{"compound": "HgZnSSe", "space_group": "Pm", "method": "Stillinger-Weber (force field)", "volume of the conventional unit cell [Å³]": 190.4, "number of formula units Z": 2, "volume per atom [Å³]": 23.80}
{"compound": "triclinic C10H5Cl2NO2", "space_group": "P-1", "method": "rVV10", "volume of the conventional unit cell [Å³]": 447.1, "number of atoms in the cell": 40}
{"compound": "InPu2Cl6", "space_group": "P-31m", "method": "r2SCAN+rVV10", "volume of the conventional unit cell (Z = 1) [Å³]": 293.4}
{"compound": "tetragonal V4C", "space_group": "I41/amd", "method": "PET-OMat-S (machine-learned potential)", "volume of the conventional unit cell [Å³]": 238.6, "number of atoms in the cell": 20}
{"compound": "tetragonal CoPt2", "space_group": "I4/mmm", "method": "EAM (force field)", "volume of the conventional unit cell [Å³]": 81.60, "number of formula units Z": 2, "volume per atom [Å³]": 13.60}
{"compound": "CdAl3SnAs5", "space_group": "P1", "method": "r2SCAN+rVV10", "volume of the conventional unit cell [Å³]": 245.9, "number of atoms in the cell": 10}
{"compound": "AlGeNO2", "space_group": "Imma", "method": "SevenNet-l3i5+D3(BJ) (machine-learned potential)", "volume of the conventional unit cell (Z = 4) [Å³]": 187.9, "volume per atom [Å³]": 9.396}
{"compound": "orthorhombic TiWSi4", "space_group": "Cmmm", "method": "GGA-PBE", "volume of the conventional unit cell [Å³]": 167.8, "number of formula units Z": 2, "volume per atom [Å³]": 13.99}